First-principles data

Formula, Space group, Functional, Result
CsKTl2Cl4, P2/m, r²SCAN+rVV10, field gradient Vzz (Cs) -2.52 ×10²¹ V/m²; field gradient's asymmetry (Cs) 0.91; quadrupole coupling size (Cs) 0.209 MHz; highest NQR line (Cs) 0.041 MHz; field gradient Vzz (K) 0.46 ×10²¹ V/m²; field gradient's asymmetry (K) 0.84
Cs2BeHfSe4, Fddd, r²SCAN+rVV10, field gradient Vzz (Se) 11.4 ×10²¹ V/m²; field gradient's asymmetry (Se) 0.27
Sr2YPt9, R-3m, r2SCAN, field gradient Vzz (Sr) -0.52 ×10²¹ V/m²; field gradient's asymmetry (Sr) 0.00; quadrupole coupling size (Sr) 3.84 MHz; highest NQR line (Sr) 0.639 MHz; field gradient Vzz (Y) 10.5 ×10²¹ V/m²; field gradient's asymmetry (Y) 0.00
C9H10ClFO2S, P-1, r²SCAN+rVV10, field gradient Vzz (S) -19.1 ×10²¹ V/m²; field gradient's asymmetry (S) 0.32; quadrupole coupling size (S) 32.0 MHz; highest NQR line (S) 16.3 MHz; field gradient Vzz (Cl) 34.7 ×10²¹ V/m²; field gradient's asymmetry (Cl) 0.03
Mn3FeP2, Pmc2_1, r2SCAN, field gradient Vzz (Fe) -3.46 ×10²¹ V/m²; field gradient's asymmetry (Fe) 0.15
YNiCu, Pmma, r2SCAN, field gradient Vzz (Cu) 4.82 ×10²¹ V/m²; field gradient's asymmetry (Cu) 0.66; quadrupole coupling size (Cu) 25.7 MHz; highest NQR line (Cu) 13.7 MHz
AgInTeS, I2_12_12_1, r²SCAN+rVV10, field gradient Vzz (Ag) -5.18 ×10²¹ V/m²; field gradient's asymmetry (Ag) 0.20; field gradient Vzz (In) -2.03 ×10²¹ V/m²; field gradient's asymmetry (In) 0.80; quadrupole coupling size (In) 38.0 MHz; highest NQR line (In) 5.98 MHz
La2Ir3AuGa4, P-4m2, r2SCAN, field gradient Vzz (La) 5.89 ×10²¹ V/m²; field gradient's asymmetry (La) 0.44; quadrupole coupling size (La) 29.3 MHz; highest NQR line (La) 6.16 MHz
Co2AlB2, P4/mbm, r2SCAN, field gradient Vzz (Co) 6.09 ×10²¹ V/m²; field gradient's asymmetry (Co) 0.64; quadrupole coupling size (Co) 61.9 MHz; highest NQR line (Co) 12.7 MHz; field gradient Vzz (Al) 0.27 ×10²¹ V/m²; field gradient's asymmetry (Al) 0.73
CoAlAm3S7, P6_3, r2SCAN, field gradient Vzz (Co) 0.75 ×10²¹ V/m²; field gradient's asymmetry (Co) 0.00; quadrupole coupling size (Co) 7.64 MHz; highest NQR line (Co) 1.64 MHz; field gradient Vzz (Al) 0.00 ×10²¹ V/m²
NaCo(CO3)(PO4), P2_1, r²SCAN+U, field gradient Vzz (Na) -1.12 ×10²¹ V/m²; field gradient's asymmetry (Na) 0.56; quadrupole coupling size (Na) 2.81 MHz; highest NQR line (Na) 1.47 MHz; field gradient Vzz (Co) -14.6 ×10²¹ V/m²; field gradient's asymmetry (Co) 0.38
Mg2MnSbO6, P1, r²SCAN+U, field gradient Vzz (Mn) -4.47 ×10²¹ V/m²; field gradient's asymmetry (Mn) 0.16; quadrupole coupling size (Mn) 35.7 MHz; highest NQR line (Mn) 10.7 MHz; field gradient Vzz (Sb) -10.5 ×10²¹ V/m²; field gradient's asymmetry (Sb) 0.04
ScInTe3, Cmc2_1, r²SCAN+rVV10, field gradient Vzz (Sc) -0.72 ×10²¹ V/m²; field gradient's asymmetry (Sc) 0.89; quadrupole coupling size (Sc) 3.81 MHz; highest NQR line (Sc) 0.748 MHz; field gradient Vzz (In) -4.37 ×10²¹ V/m²; field gradient's asymmetry (In) 0.70
BaSrPt10, Pmmm, r2SCAN, field gradient Vzz (Ba) 11.0 ×10²¹ V/m²; field gradient's asymmetry (Ba) 0.00; quadrupole coupling size (Ba) 62.9 MHz; highest NQR line (Ba) 31.4 MHz; field gradient Vzz (Sr) 6.86 ×10²¹ V/m²; field gradient's asymmetry (Sr) 0.03
K3AgF7, Cm, r2SCAN, field gradient Vzz (Ag) -16.0 ×10²¹ V/m²; field gradient's asymmetry (Ag) 0.02
Fe2Co5Pt5, C2/m, r2SCAN, field gradient Vzz (Fe) 1.38 ×10²¹ V/m²; field gradient's asymmetry (Fe) 0.43